Computed values

- MnI₂F (P-1): r²SCAN+U+rVV10 unit cell volume 245.5 Å³, number of formula units Z 2, volume per atom 30.69 Å³
- Sc₃Ga₃WO₁₂ (R3): optB86b-vdW unit cell volume (hexagonal axes) 623.1 Å³, number of atoms in the cell 57
- TaGe2 (P6222): r2SCAN meta-GGA unit cell volume 144.2 Å³, number of formula units Z 3, volume per atom 16.02 Å³
- MgTaN₂ (R-3m): PET-OMat-S (machine-learned potential) unit cell volume (hexagonal axes, Z = 3) 126.7 Å³
- PbCO₃ (lead carbonate) (R3m): rev-vdW-DF2 unit cell volume (hexagonal axes) 198.3 Å³, number of atoms in the cell 15, volume per atom 13.22 Å³
- Pb (lead) (Fm-3m): MEAM (force field) unit cell volume 121.3 Å³, number of atoms in the cell 4
- ordered AlAs₀.₇₅P₀.₂₅ (P-43m): DFT (PBE) unit cell volume 182.7 Å³, number of atoms in the cell 8
- Sc₃C₂Sb (P6₃/mmc): r2SCAN meta-GGA unit cell volume 198.8 Å³, number of atoms in the cell 12
- AgSbSeS (P4/mmm): r2SCAN meta-GGA unit cell volume 88.64 Å³, number of formula units Z 1
- CuAl2PN4 (Pmn21): r²SCAN+rVV10 unit cell volume 159.7 Å³, number of atoms in the cell 16, volume per atom 9.980 Å³
- Ba₃Sr₃As₂PBr₃ (Cm): PET-MAD-S 1.6 (machine-learned potential) unit cell volume 852.2 Å³, number of formula units Z 2, volume per atom 35.51 Å³
- Ti₂WCu (Fm-3m): r²SCAN+rVV10 unit cell volume 238.6 Å³, number of formula units Z 4
- Cd₂MgSeTe₂ (P3m1): DFT (PBEsol) unit cell volume (6 atoms) 190.0 Å³
- Ti₆Sn₂O (P-3m1): r2SCAN meta-GGA unit cell volume 144.3 Å³, number of atoms in the cell 9
- AgZn₂AlSeS₃ (Cm): PET-MAD-S 1.6 (machine-learned potential) unit cell volume (Z = 2) 338.7 Å³, volume per atom 21.17 Å³
- NbPt₃ (P2₁/m): r2SCAN meta-GGA unit cell volume (16 atoms) 250.4 Å³, volume per atom 15.65 Å³
- PbAu2O5 (P1): r²SCAN+rVV10 unit cell volume (Z = 10) 1154 Å³
- C₆H₁₁NSe₅ (P1): CHGNet 0.3.0+D3(BJ) (machine-learned potential) unit cell volume (23 atoms) 279.2 Å³
- Ruddlesden-Popper Sr₂ZrO₄ (I4/mmm): PET-OMAD-S (machine-learned potential) unit cell volume (14 atoms) 212.8 Å³
- Sr₄Au₃Ge (Pmm2): r2SCAN meta-GGA unit cell volume (8 atoms) 235.8 Å³
- LiH2I (Pmmn): rVV10 unit cell volume 161.9 Å³, number of atoms in the cell 8, volume per atom 20.24 Å³
- As₂TeSe₂ (P2₁/c): r2SCAN meta-GGA unit cell volume (20 atoms) 593.0 Å³
- HfZrVTe₆ (P3m1): PBE+D3(BJ) unit cell volume (9 atoms) 239.7 Å³, volume per atom 26.63 Å³
- Sn₂GeSi₉ (P3m1): r²SCAN-L unit cell volume 269.1 Å³, number of formula units Z 1
- TiTa₂W₃ (P4/mmm): EAM (force field) unit cell volume 100.4 Å³, number of formula units Z 1
- Mg₂ZnAl₂Si₃N₈ (Pm): DFT-LDA unit cell volume 164.8 Å³, number of formula units Z 1
- Ti₂Mo₂AlC₃ (P6₃/mmc): DFT (PBE) unit cell volume 186.9 Å³, number of formula units Z 2, volume per atom 11.68 Å³
- Sc₂MoO₆ (P321): r2SCAN meta-GGA unit cell volume 313.7 Å³, number of formula units Z 3
- Na₂Zn₂AsP (P-4m2): optB88-vdW unit cell volume 120.1 Å³, number of formula units Z 1
- Zr3Ti3CuSe2 (P-62m): vdW-DF2 unit cell volume 170.9 Å³, number of atoms in the cell 9
- TiV₂Mo (Immm): HSE06 hybrid DFT unit cell volume 116.1 Å³, number of atoms in the cell 8
- MgVRuIr (F-43m): r2SCAN meta-GGA unit cell volume 221.3 Å³, number of formula units Z 4